Calculated properties

formula & space group & method & DOS(E_F) [per eV per atom] \\
\hline
Pd2Au3Sn2 & C2/m, No. 12 & r2SCAN & 0.26 \\
In5Ga5Sn & P-6m2, No. 187 & r2SCAN & 0.43 \\
MgZn3Ga & P21/m & r2SCAN & 0.22 \\
NiPd2Pt3 & C2/c, No. 15 & r2SCAN & 1.08 \\
Ta2Ni4Zn3 & P-3m1 & r2SCAN & 0.63 \\
Ti2NiAs & P21/m & r2SCAN & 0.67 \\
SrZn11Ga & C2/m & r2SCAN & 0.20 \\
Cs2Pd2Au & R-3m, No. 166 & r²SCAN+rVV10 & 0.52 \\